Calculated properties

r2SCAN meta-GGA run on orthorhombic Hf2TiO3N2(001) surface [Cmc2_1] finished: surface energy = 1.34 J/m^2
r2SCAN meta-GGA run on rhombohedral strontium zinc oxide (Sr3ZnO4) [R-3c], (0001) facet (remark: may be polar) finished: surface energy = 0.96 J/m^2